Computed values

GaGe₂ [I4₁/amd] | DFT-r2SCAN | spin polarization of the current (negative for minority spin): 0.00 % | ħω_p (minimum over directions): 3.59 eV | max. eigenvalue of the ωp tensor: 5.12 eV | bulk resistivity times mean free path, ρ0λ: 19.1 10⁻¹⁶ Ω m² | resistivity × electron MFP, best axis: 15.5 10⁻¹⁶ Ω m² | resistivity–mean free path product along the least favorable axis: 35.6 10⁻¹⁶ Ω m²